Simulation summary

- Sr3Nb4O12 [Im-3]: DFT-HSE06 theoretical energy band gap 0.00 eV
- interface between Hf (0001) and Ni2Si (210): r2SCAN+rVV10 (remark: this method failed its lab check) work of separation 4.42 J/m^2, work of adhesion Wad (at most 2γ_metal) 4.33 J/m^2, equilibrium wetting angle θeq 0 °
- Mg5PdAl [P4/mmm]: DFT-r2SCAN G 33.0 GPa, Young's modulus 82.6 GPa, Poisson's ratio 0.25, calculated density 2.97 g cm⁻³, incompressibility K 55.4 GPa, Ranganathan–Ostoja-Starzewski anisotropy index 0.81
- TiSn3O8 [Immm], holes: HSE06 with spin–orbit coupling 600 K Seebeck coefficient when doped to 1e+18 carriers per cubic centimeter 646 μV/K, 600 K Seebeck coefficient when doped to 1e+19 carriers per cubic centimeter 448 μV/K, 600 K Seebeck coefficient when doped to 1e+20 carriers per cubic centimeter 255 μV/K, 600 K Seebeck coefficient when doped to 1e+21 carriers per cubic centimeter 97 μV/K
- 4H-carborundum, F in an interstitial position next to Sc at the Si position: DFT-HSE06 ε(+/0) − Ev 0.43 eV, Ec − ε(+/0) 2.71 eV, ε(0/2-) − Ev 1.60 eV, Ec − ε(0/2-) 1.54 eV
- ordered InAl0.5Ga2.5P3Bi [Pm]: DFT-PBEsol volume 24.1 Å^3/atom
- Nb6PtAl [Pm-3]: DFT-r2SCAN real permittivity ε′ at 633 nm -7.6, absorptive part ε2 of the complex permittivity for 633 nm light 32
- KNOF2 [Pnma]: DFT-r2SCAN single-axis rms displacement u_rms (K, 298 K) 0.159 angstrom, single-axis rms displacement u_rms (N, 298 K) 0.173 angstrom, single-axis rms displacement u_rms (O, 298 K) 0.203 angstrom, single-axis rms displacement u_rms (F, 298 K) 0.178 angstrom
- LiTi4N4 [I4/m]: r2SCAN+DMFT at 600 K with no U on the anions DMFT optical spectral weight below 0.5 eV relative to band theory 94 %, DMFT-calculated visible light transmission (VLT) through a 10 nm metal layer 37 %, DMFT solar absorptance of a flat surface 39.9 %, absorption coefficient at a wavelength of 5000 nm from dynamical mean-field theory 40.2 per μm, DMFT reflectance at 5000 nm 92 %, band gap in the paramagnetic state (DMFT optics) 0.0 eV
- La2NiBeI [P-6m2]: r2SCAN+rVV10 nickel electric field gradient (Vzz) 6.71 ×10²¹ V/m², electric field gradient asymmetry η at the nickel nucleus 0.00, magnitude of e²qQ/h at the Ni site 26.3 MHz, position of the highest-frequency peak in the nickel NQR spectrum 13.1 MHz, beryllium electric field gradient (Vzz) 0.47 ×10²¹ V/m²
- SrCuNb2O6F [I-4m2], CB electrons: HSE06 with spin–orbit coupling 900 K Seebeck coefficient when doped to 1e+18 carriers per cubic centimeter -638 μV/K, 900 K Seebeck coefficient when doped to 1e+19 carriers per cubic centimeter -445 μV/K, 900 K Seebeck coefficient when doped to 1e+20 carriers per cubic centimeter -247 μV/K, 900 K Seebeck coefficient when doped to 1e+21 carriers per cubic centimeter -67 μV/K
- C11H12F2O4 [C2]: r2SCAN+rVV10 hull distance 261 meV atom⁻¹, cohesive energy per atom 4.80 eV atom⁻¹, calculated density 1.61 g cm⁻³
- TiCu4ZnAl2 [I41/amd]: DFT-r2SCAN first-neighbor distance r(Cu–Al) 2.57 angstrom, first-neighbor distance r(Cu–Zn) 2.57 angstrom, first-neighbor distance r(Ti–Cu) 2.58 angstrom
- Sr2V3O8(OH) [P21/m]: r2SCAN+U C11 149 GPa, C12 71.2 GPa, C13 47.0 GPa, C22 125 GPa, C23 65.1 GPa, C33 188 GPa
- Sc5Zn2Te [I4/mcm]: DFT-r2SCAN electron occupation of the 5p subshell per tellurium atom 4.6, band center ε_5p − EF of occupied Te states -4.80 eV
- V2FePt2 [C2/m]: r2SCAN with spin–orbit coupling m_orb(V) for M ∥ b 0.012 Bohr magnetons
- Ca2PtSnO6 [P21/c], Pt on Ca's site: r2SCAN with HSE06 band edges (remark: further charges may be stable) ZPL for capture of a valence-band hole (initial charge state 0) 1.48 eV
- NaMgCrF6 [P-31c]: r2SCAN+U density-of-states mass of conduction electrons 26 m_0, effective density of states at the conduction band edge at 300 K 3.3e+21 per cm³, energy separation to the next conduction band of the same spin 0.00 eV, energy offset to the CBM of the other spin channel 0.81 eV, effective mass (holes) 35 m_0, DOS effective mass m*_DOS (holes) 26 m_0
- AgNbO4 [P1]: DFT-r2SCAN magnetic moment 0.00 μ_B/atom
- NaBa3Y3Si6O20 [Ama2]: DFT-r2SCAN C11 193 GPa, C12 71.7 GPa, C13 51.2 GPa, C22 156 GPa, C23 56.2 GPa, C33 156 GPa
- MoSi2-type Hf2Cu [I4/mmm]: r2SCAN+rVV10 calculated density 12.71 g cm⁻³, decomposition energy ΔEd (compound minus competing phases) -41 meV atom⁻¹, cohesive energy per atom 5.99 eV atom⁻¹, total density of states (TDOS) at EF 0.47 per eV per atom
- Sc2Te3 [P-1]: r2SCAN+rVV10 electron eff. mass (9° off the (100) normal) 0.45 m_0, electron effective mass me* (4° off the b-axis) 0.58 m_0, effective mass of electrons along the ab-plane normal 5.0 m_0
- La2PdCuSi2 [P-6m2]: DFT-r2SCAN volume 22.1 Å^3/atom
- Ba2Sc2Si2O [I4/mmm]: r2SCAN+rVV10 C11 120 GPa, C12 45.5 GPa, C13 14.1 GPa, C33 57.7 GPa, C44 21.2 GPa, C66 78.5 GPa
- caesium nitrite (CsNO2) [P3121], Li in an interstitial position: r2SCAN with HSE06 band edges ε(+/0) − Ev 2.85 eV, Ec − ε(+/0) 1.44 eV
- Hf2MoO5 [P-1]: DFT-r2SCAN bulk elastic modulus 149 GPa
- CuAlHfS4 [Imma], electrons: HSE06 with spin–orbit coupling 600 K Seebeck coefficient when doped to 1e+18 carriers per cubic centimeter -454 μV/K, 600 K Seebeck coefficient when doped to 1e+19 carriers per cubic centimeter -262 μV/K, 600 K Seebeck coefficient when doped to 1e+20 carriers per cubic centimeter -111 μV/K
- C7H10N2 [P21/c]: r2SCAN+rVV10 rate of change of the band gap with pressure -80.6 meV/GPa, theoretical V(dE_g/dV) 0.95 eV, theoretical derivative of the smallest direct gap with respect to ln V 0.89 eV, incompressibility K 11.8 GPa
- Mg2Pd4Sn3 [C2/m]: DFT-r2SCAN average interband ε₂ between 800 and 2500 nm 31
- K4Ac3PuO8 [R-3m]: DFT-r2SCAN plutonium site moment 4.45 Bohr magnetons
- rubidium ozonide (RbO3) [P21]: DFT-r2SCAN electron effective mass along [101] 8.9 m_0, conduction-band effective mass along b 11 m_0, me* at 14° from [10−1] 16 m_0
- Rb2Pu2SnSe6 [C2/m]: r2SCAN+rVV10 volume 33.1 Å^3/atom